Simulation summary

Task: estimate the r2SCAN with HSE06 band edges result for F_O in tetragonal Sr₃GeO₅ (space group P4/ncc) (4c site (0.25, 0.25, 0.29), most favorable growth conditions for this defect).
Answer: formation energy with Fermi level at valence band top (charge +1) -2.90 eV and formation energy with Fermi level at valence band top (charge -1) 5.49 eV

Task: estimate the r2SCAN with HSE06 band edges result for Li_Cd in tetragonal AgCd₂AlS₄ (space group I4̄2m) (under the most favorable growth conditions for the defect) (remark: further charges may be stable).
Answer: formation energy with Fermi level at valence band top (charge +1) 1.35 eV, formation energy with Fermi level at valence band top (charge 0) 0.89 eV and formation energy with Fermi level at valence band top (charge -1) 1.50 eV

Task: estimate the r2SCAN with HSE06 band edges result for F on S's site in Cu2InAlS4 (space group I-4) (in the growth that favours it most).
Answer: formation energy with Fermi level at valence band top (charge +1) 0.65 eV and formation energy with Fermi level at valence band top (charge -1) 3.33 eV

Q: What does r2SCAN with HSE06 band edges give for N_Ge in orthorhombic Rb₃AuGe₄ (space group Pmmn) (4f position, fractional coordinates 0.55, 0.25, 0.56, optimal growth conditions for forming this defect)?
A: The formation energy with Fermi level at valence band top (charge +1) is 1.58 eV.

Task: estimate the r2SCAN with HSE06 band edges result for Sn on Ba's site in Ba6SnNb4O18 (space group R-3m) (site 6c at 0 0 0.09, in the growth that favours it most) (remark: further charges may be stable).
Answer: formation energy with Fermi level at valence band top (charge +2) -3.46 eV, formation energy with Fermi level at valence band top (charge +1) -1.42 eV and formation energy with Fermi level at valence band top (charge 0) 0.27 eV

Task: estimate the r2SCAN+rVV10 with HSE06 band edges result for Pb_Bi in monoclinic BiInTeS₂ (space group P2₁/m) (under the most favorable growth conditions for the defect).
Answer: formation energy with Fermi level at valence band top (charge +3) -1.20 eV, formation energy with Fermi level at valence band top (charge +2) -0.32 eV, formation energy with Fermi level at valence band top (charge +1) 0.09 eV, formation energy with Fermi level at valence band top (charge 0) 0.69 eV and formation energy with Fermi level at valence band top (charge -1) 1.03 eV

Q: What does r2SCAN with HSE06 band edges give for V_B in rhombohedral CaSn(BO₃)₂ (space group R3̄) (under the most favorable growth conditions for the defect) (remark: further charges may be stable)?
A: The formation energy with Fermi level at valence band top (charge +3) is 1.18 eV, the formation energy with Fermi level at valence band top (charge +2) is 1.21 eV, the formation energy with Fermi level at valence band top (charge +1) is 2.21 eV, the formation energy with Fermi level at valence band top (charge 0) is 4.90 eV, the formation energy with Fermi level at valence band top (charge -1) is 7.54 eV and the formation energy with Fermi level at valence band top (charge -2) is 10.92 eV.

Task: estimate the r2SCAN with HSE06 band edges result for interstitial Ca in CaY2S4 (space group Pnma) (in the growth that favours it most) (remark: further charges may be stable).
Answer: formation energy with Fermi level at valence band top (charge +2) -1.21 eV, formation energy with Fermi level at valence band top (charge +1) 1.13 eV and formation energy with Fermi level at valence band top (charge 0) 3.56 eV

Task: estimate the r2SCAN with HSE06 band edges result for N_Ge in type-II clathrate Ge (space group Fd3̄m) (at (0.12, 0.12, 0.12) on Wyckoff site 8a, growth optimized to form this defect).
Answer: formation energy with Fermi level at valence band top (charge +1) 1.81 eV and formation energy with Fermi level at valence band top (charge 0) 3.19 eV

Q: What does r2SCAN with HSE06 band edges give for N_O in monoclinic Sr₉Cu₂Zn₄O₁₄ (space group C2/m) (4i site at (0.08, 0, 0.59), under the growth conditions most favorable for the defect)?
A: The formation energy with Fermi level at valence band top (charge +2) is 2.83 eV, the formation energy with Fermi level at valence band top (charge 0) is 3.56 eV and the formation energy with Fermi level at valence band top (charge -1) is 5.62 eV.

Task: estimate the r2SCAN+rVV10 with HSE06 band edges result for V_Zn in orthorhombic CsTbZnSe₃ (space group Cmcm) (under the most favorable growth conditions for the defect).
Answer: formation energy with Fermi level at valence band top (charge +2) 0.96 eV, formation energy with Fermi level at valence band top (charge +1) 1.62 eV, formation energy with Fermi level at valence band top (charge 0) 1.48 eV, formation energy with Fermi level at valence band top (charge -1) 2.05 eV and formation energy with Fermi level at valence band top (charge -2) 3.10 eV

Task: estimate the r2SCAN with HSE06 band edges result for interstitial H in SrCa3Ge2 (space group Pmc21) (in the growth that favours it most).
Answer: formation energy with Fermi level at valence band top (charge +1) 0.58 eV and formation energy with Fermi level at valence band top (charge -1) 0.99 eV

Q: What does r2SCAN with HSE06 band edges give for Co_Zn in monoclinic ZnTi(BO₃)₂ (space group P2₁/c) (under the most favorable growth conditions for the defect) (remark: further charges may be stable; Its formation energy is below zero at every Fermi level, so either the crystal takes up this defect in bulk, or a competing phase that would limit it isn't listed)?
A: The formation energy with Fermi level at valence band top (charge +2) is -2.90 eV and the formation energy with Fermi level at valence band top (charge +1) is -1.97 eV.

Task: estimate the r2SCAN+rVV10 with HSE06 band edges result for V_S in orthorhombic BiPS₄ (space group Ibca) (16f site at (0.1, 0.11, 0.5), most favorable growth conditions for the defect) (remark: further charges may be stable).
Answer: formation energy with Fermi level at valence band top (charge +2) -1.57 eV, formation energy with Fermi level at valence band top (charge +1) -0.13 eV and formation energy with Fermi level at valence band top (charge 0) 0.92 eV

Task: estimate the r2SCAN with HSE06 band edges result for Li_Mg in tetragonal MgHgZn₂S₄ (space group I4̄2m) (under the most favorable growth conditions for the defect).
Answer: formation energy with Fermi level at valence band top (charge +1) 0.24 eV and formation energy with Fermi level at valence band top (charge -1) 1.45 eV

Q: What does r2SCAN+rVV10 with HSE06 band edges give for V_H in monoclinic C₁₀H₁₄N₈O₄S₂ (space group P2₁/c) (position 4e, fractional coordinates 0.43, 0.11, 0.42, with the crystal's decomposition phases as atomic reservoirs)?
A: The formation energy with Fermi level at valence band top (charge +2) is 1.16 eV, the formation energy with Fermi level at valence band top (charge +1) is 0.47 eV, the formation energy with Fermi level at valence band top (charge 0) is 1.06 eV and the formation energy with Fermi level at valence band top (charge -1) is 3.79 eV.

Task: estimate the r2SCAN with HSE06 band edges result for Siᵢ in olivine-type Mg₂SiSe₄ (under the most favorable growth conditions for the defect) (remark: further charges may be stable).
Answer: formation energy with Fermi level at valence band top (charge -2) 7.71 eV

Q: What does r2SCAN with HSE06 band edges give for Zr_La in rhombohedral La₃YO₆ (space group R3̄) (under the most favorable growth conditions for the defect)?
A: The formation energy with Fermi level at valence band top (charge +1) is -3.37 eV, the formation energy with Fermi level at valence band top (charge 0) is 1.57 eV and the formation energy with Fermi level at valence band top (charge -1) is 6.82 eV.

Task: estimate the r2SCAN with HSE06 band edges result for O_P in CuPt-type InGaP₂ (at (0, 0, 0.62) on Wyckoff site 3a, growth optimized to form this defect).
Answer: formation energy with Fermi level at valence band top (charge +1) 0.33 eV, formation energy with Fermi level at valence band top (charge 0) 1.50 eV, formation energy with Fermi level at valence band top (charge -1) 2.71 eV and formation energy with Fermi level at valence band top (charge -2) 4.86 eV

Q: What does r2SCAN with HSE06 band edges give for Mn_Ge in monoclinic TlAlGeS₃ (space group P2₁/m) (under the most favorable growth conditions for the defect) (remark: further charges may be stable)?
A: The formation energy with Fermi level at valence band top (charge -2) is 1.99 eV and the formation energy with Fermi level at valence band top (charge -3) is 3.21 eV.

Q: What does r2SCAN+rVV10 with HSE06 band edges give for C_Sb in cubic Al₄Sb₃As (space group P4̄3m) (under the most favorable growth conditions for the defect)?
A: The formation energy with Fermi level at valence band top (charge 0) is 2.00 eV and the formation energy with Fermi level at valence band top (charge -1) is 2.06 eV.

Q: What does r2SCAN with HSE06 band edges give for V_O in monoclinic Ba₂LaTaO₆ (space group C2/m) (Wyckoff position 8j (0.04, 0.27, 0.31), chemical potential limit giving the lowest defect formation energy) (remark: further charges may be stable)?
A: The formation energy with Fermi level at valence band top (charge +2) is -6.70 eV, the formation energy with Fermi level at valence band top (charge +1) is -3.01 eV and the formation energy with Fermi level at valence band top (charge 0) is 1.42 eV.

Task: estimate the r2SCAN with HSE06 band edges result for Zn_Al in corundum (Al₂O₃) (under the most favorable growth conditions for the defect) (remark: further charges may be stable).
Answer: formation energy with Fermi level at valence band top (charge 0) 2.25 eV and formation energy with Fermi level at valence band top (charge -1) 4.29 eV

Task: estimate the r2SCAN with HSE06 band edges result for Se_Te in monoclinic Cu₂CdSiTeSe₃ (space group Cm) (under the most favorable growth conditions for the defect) (remark: Its formation energy is below zero at every Fermi level, so either the crystal takes up this defect in bulk, or a competing phase that would limit it isn't listed).
Answer: formation energy with Fermi level at valence band top (charge 0) -0.12 eV

Task: estimate the r2SCAN with HSE06 band edges result for Si on Ga's site in GaVO4 (space group C2/m) (in the growth that favours it most) (remark: further charges may be stable).
Answer: formation energy with Fermi level at valence band top (charge +1) -1.80 eV and formation energy with Fermi level at valence band top (charge 0) 1.17 eV

Task: estimate the r2SCAN with HSE06 band edges result for F_S in orthorhombic HgBeS₂ (space group Pna2₁) (at (0.11, 0.16, 0.6) on Wyckoff site 4a, growth optimized to form this defect).
Answer: formation energy with Fermi level at valence band top (charge +1) 0.00 eV, formation energy with Fermi level at valence band top (charge -1) 3.29 eV, formation energy with Fermi level at valence band top (charge -2) 6.18 eV and formation energy with Fermi level at valence band top (charge -3) 9.13 eV

Task: estimate the r2SCAN with HSE06 band edges result for Pb on Bi's site in Bi3(TeO6)(BO3) (space group P63) (in the growth that favours it most) (remark: further charges may be stable).
Answer: formation energy with Fermi level at valence band top (charge -1) 2.18 eV

Task: estimate the r2SCAN+rVV10 with HSE06 band edges result for V_In in orthorhombic ScInS₃ (space group Cmc2₁) (under the most favorable growth conditions for the defect).
Answer: formation energy with Fermi level at valence band top (charge +3) 0.87 eV, formation energy with Fermi level at valence band top (charge +2) 0.97 eV, formation energy with Fermi level at valence band top (charge +1) 1.17 eV, formation energy with Fermi level at valence band top (charge 0) 2.78 eV, formation energy with Fermi level at valence band top (charge -1) 3.26 eV and formation energy with Fermi level at valence band top (charge -2) 4.90 eV

Task: estimate the r2SCAN with HSE06 band edges result for O_P in monoclinic Ca₃Si₈P₁₄ (space group P2₁/c) (4e site, x = 0.41, y = 0.1, z = 0.29, in the growth limit that most favours the defect).
Answer: formation energy with Fermi level at valence band top (charge +1) 1.71 eV, formation energy with Fermi level at valence band top (charge 0) 2.32 eV and formation energy with Fermi level at valence band top (charge -1) 2.63 eV

Task: estimate the r2SCAN+rVV10 with HSE06 band edges result for Hᵢ in CuAu-ordered InAlAs₂ (space group P4̄m2) (under the most favorable growth conditions for the defect).
Answer: formation energy with Fermi level at valence band top (charge +1) 1.20 eV and formation energy with Fermi level at valence band top (charge -1) 2.80 eV

Q: What does r2SCAN with HSE06 band edges give for V_Ti in tetragonal Ti₂Pd₂AlSb (space group I4̄2d) (under the most favorable growth conditions for the defect) (remark: further charges may be stable)?
A: The formation energy with Fermi level at valence band top (charge 0) is 2.89 eV, the formation energy with Fermi level at valence band top (charge -1) is 3.29 eV, the formation energy with Fermi level at valence band top (charge -2) is 3.84 eV, the formation energy with Fermi level at valence band top (charge -3) is 4.43 eV and the formation energy with Fermi level at valence band top (charge -4) is 5.19 eV.

Q: What does r2SCAN with HSE06 band edges give for vanadium incorporated on the Co sublattice in orthorhombic YCoO₃ (chemical potentials set by the host's decomposition products)?
A: The formation energy with Fermi level at valence band top (charge +2) is -2.44 eV, the formation energy with Fermi level at valence band top (charge +1) is -0.77 eV, the formation energy with Fermi level at valence band top (charge 0) is 1.53 eV and the formation energy with Fermi level at valence band top (charge -1) is 4.14 eV.